Calculated properties

Formula, Space group, Method, Result, experiment
tetragonal Ta, P42/mnm, r²SCAN with the coupling to phonons, Sommerfeld coefficient γ in r2SCAN 3.53 mJ/(mol K²), "Ta (bcc, Im-3m): Sommerfeld coefficient 6 mJ/(mol K²)"
LaYIn4, Imm2, DFT (r2SCAN), energy above hull 28 meV/atom; cohesive energy 3.55 eV/atom; states at Fermi level 0.55 per eV per atom; unenhanced Sommerfeld coefficient 7.74 mJ/(mol K²); density 7.01 g/cm³, -